First-principles data

[r2SCAN with HSE06 band edges] WNi4/zinc sulfide (110) (remark: this method failed its lab check): E_c − E_F at the interface = 1.35 eV, E_F − E_v at the interface = 2.01 eV
[r2SCAN with HSE06 band edges] YIr on H-terminated diamond(001) (remark: this method failed its lab check): E_c − E_F at the interface = 3.46 eV, E_F − E_v at the interface = 1.83 eV
[r2SCAN with HSE06 band edges] cobalt/AlGaAs2 (001) (remark: this method failed a lab check: a barrier's change between two contacts on one III–V crystal; this method failed a lab check: a barrier's change between two nitrides or other such compounds on Si or Ge): E_c − E_F at the interface = 1.06 eV, E_F − E_v at the interface = 0.68 eV
[r2SCAN+rVV10 with HSE06 band edges] niobium arsenide (103) (I41md) on top of lanthanum zirconate (110) (Fd-3m) (remark: this method failed a lab check: a barrier's change between two metals on one substrate): E_c − E_F at the interface = 2.14 eV, E_F − E_v at the interface = 3.41 eV